DFT results

rhombohedral ScAlN2 in R3m, #160 | PET-OMAD-S (machine-learned potential) | lowest zone-center optical phonon frequency (negative if imaginary) 83.80 cm-1 | coefficient of linear expansion at 300 K averaged over the three principal axes 3.744 ppm/°C | α⊥c(300 K) 4.405 ppm/°C | linear thermal expansion coefficient parallel to the c axis at 300 K 2.423 ppm/°C | Grüneisen parameter at 300 K 0.786 | heat capacity Cp at 300 K 69.16 J/(mol K)